Sb4O(NO3)(PO4)3 (space group Cm) | vdW-DF-cx | formation energy: -1.60 eV/atom
chalcopyrite silver gallium sulfide | vdW-DF-C09 | hole mass (harmonic mean over directions): 0.377 m_e
orthorhombic ordered Ba1.5Ca0.5Ge (space group No. 72), CB electrons | r²SCAN + spin-orbit coupling (remark: The undoped crystal's own electrons and holes change the coefficient by 10 μV/K or more up to 10¹⁸ per cm³ at 300 K, up to 10¹⁹ at 600 K and up to 10²⁰ at 900 K, and the second set's often at heavier doping and lower temperature too. Those values hang on the gap, and on giving electrons and holes the same relaxation time. r2SCAN usually makes a gap too narrow. HSE06 gives these bands a gap of 0.33 eV) | Seebeck coefficient at 900 K (doping 1e+18 per cm³): -47 μV/K | Seebeck coefficient at 900 K (doping 1e+19 per cm³): -93 μV/K | Seebeck coefficient at 900 K (doping 1e+20 per cm³): -144 μV/K | Seebeck coefficient at 900 K (doping 1e+21 per cm³): -89 μV/K
delafossite CuCrO2(1-102) covered by brownmillerite Ba2In2O5(100) | r²SCAN+rVV10 | shortest distance across: 1.87 Å
tetragonal HfAu4 (space group No. 87), ε_[001] = +1%, uniaxial | PET-OMat-S (machine-learned potential) (remark: without LO-TO splitting) | highest zone-center phonon frequency: 130 cm-1
cubic boron nitride | r2SCAN | calculated band gap: 5.00 eV; vs lab value: band gap 6.1 eV (cubic)
trigonal BiSnSbO6 (space group No. 149) | r2SCAN | nearest neighbours (Sb–O): 1.99 Å | nearest neighbours (Sn–O): 2.07 Å | nearest neighbours (Bi–O): 2.40 Å
tetragonal Ba2MgTe2Cl2 (space group No. 139) | r2SCAN | hole mass (harmonic mean over directions): 0.493 m_e
orthorhombic ordered In0.5Ga0.5P0.5Sb0.5 (space group No. 25), ε_[100] = +3%, uniaxial | HSE06 | lowest optical phonon at the zone centre (negative if imaginary): 38.11 cm⁻¹
Ba2Mn3Sb2O2 (space group I4/mmm), neutral Mn vacancy, site 2a at 0 0 0, Mn-rich | r2SCAN | formation energy: -0.18 eV
monoclinic OsRuFe2P4 (space group No. 6) | MACE-MPA-0 (machine-learned potential) | formation energy: -0.49 eV/atom
tetragonal Fe2MoSi (space group No. 123) | r2SCAN | nearest neighbours (Fe–Si): 2.47 Å | nearest neighbours (Fe–Mo): 2.59 Å
AgZn2MnS4 (space group I-42m) | r2SCAN | net magnetic moment: 0.50 μB/atom
tetragonal CaNi4Au8 (space group No. 139) | r2SCAN | shear modulus: 40.8 GPa | Young's modulus: 110 GPa | Poisson ratio: 0.34 | density: 14.5 g/cm³ | universal anisotropy index: 0.42
pseudowollastonite-type strontium germanate | the Bethe-Salpeter equation for an X-ray absorption spectrum (on r²SCAN's bands) (remark: at one of O's 5 sites) | cross-section at the first peak of the O K edge by the Bethe-Salpeter equation: 1.77 Mb
tetragonal LaMgPdSi2 (space group No. 119) | r2SCAN | states at the Fermi level per eV per atom of its element (La 5d): 0.42 | states at the Fermi level per eV per atom of its element (La 4f): 0.063 | states at the Fermi level per eV per atom of its element (Pd 4d): 0.15 | states at the Fermi level per eV per atom of its element (Si 3p): 0.24
monoclinic Sm2Ru2Sn (space group No. 15) | r2SCAN | bulk modulus: 102 GPa
MgPd4Ag4 (space group I4/mmm) | SevenNet-l3i5 (machine-learned potential) | formation energy: -0.17 eV/atom
orthorhombic Hg3FeS4 (space group No. 25) | r2SCAN | density: 6.77 g/cm³ | energy above competing phases: 56 meV/atom | cohesive energy: 2.49 eV/atom
monoclinic Hg2CdSe3 (space group No. 9), p-type transport | r²SCAN + spin-orbit coupling (remark: The undoped crystal's own electrons and holes change the coefficient by 10 μV/K or more up to 10¹⁹ per cm³ at 300 K, up to 10²⁰ at 600 K and up to 10²⁰ at 900 K, and the second set's often at heavier doping and lower temperature too. Those values, of which some even have their sign reversed, hang on the gap, and on giving electrons and holes the same relaxation time. r2SCAN can close a real gap) | highest power factor over relaxation time (with a coefficient of at least 100 microvolt per K, 300 K): 5.8 ×10¹⁰ W/(m K² s) | highest power factor over relaxation time (with a coefficient of at least 100 microvolt per K, 600 K): 27 ×10¹⁰ W/(m K² s)
tetragonal AgFe2GaTe4 (space group No. 121) | r²SCAN+rVV10 and PBEsol+U | largest shear thickness coupling k2: 0.8 % | largest clamped film e31f: 0.18 C/m² | largest harvesting figure: 0.3 GPa
Ca3Pd2Ge3 (space group Cmcm) | r2SCAN | reflectance (450 nm): 48 % | reflectance (550 nm): 42 % | reflectance (633 nm): 44 % | reflectance (650 nm): 43 %
orthorhombic BaYCuTe3 (space group No. 63), p-type transport | r²SCAN + spin-orbit coupling (remark: The undoped crystal's own electrons and holes change the coefficient by 10 μV/K or more up to 10¹⁸ per cm³ at 600 K and up to 10¹⁹ at 900 K, and the second set's often at heavier doping and lower temperature too. Those values hang on the gap, and on giving electrons and holes the same relaxation time. r2SCAN usually makes a gap too narrow. HSE06 gives these bands a gap of 0.90 eV) | Seebeck coefficient at 300 K (doping 1e+18 per cm³): 380 μV/K | Seebeck coefficient at 300 K (doping 1e+19 per cm³): 197 μV/K | Seebeck coefficient at 300 K (doping 1e+20 per cm³): 88 μV/K | Seebeck coefficient at 300 K (doping 1e+21 per cm³): 22 μV/K
half-Heusler TaCoSn(311) surface, half a plane of Sn termination above Ta, from the bulk band edges | r2SCAN | surface electron affinity: 3.78 eV